| formula | space group | functional | result |
|---|---|---|---|
| chalcopyrite ZnSnP2 | I-42d | PBE+D3 | unit cell volume 357.9 Å³; number of atoms in the cell 16 |
| InGaSe3 | R32 | r2SCAN+SOC | volume of the conventional unit cell (hexagonal axes) 711.6 Å³; number of atoms in the cell 30 |
| Cu3Sb | No. 139 | r2SCAN meta-GGA | unit cell volume (Z = 2) 115.7 Å³; volume per atom 14.47 Å³ |
| FrRbMnF5 | No. 47 | r2SCAN meta-GGA | unit-cell volume (8 atoms) 166.2 Å³; volume per atom 20.77 Å³ |